Calculated properties

Calculations on MgZn$_5$S$_6$ in Cm with PBE yield a volume of the conventional unit cell of 496.6 Å³ and a number of atoms in the cell of 24.